First-principles data

We ran DFT-HSE06 on AlIn3NP3 (space group Cm) (remark: doubtful: it includes the strain energy of another functional's geometry) and found that its energy of mixing from In4NP3 and Al4NP3 in the Cm structure is -35.70 meV/atom.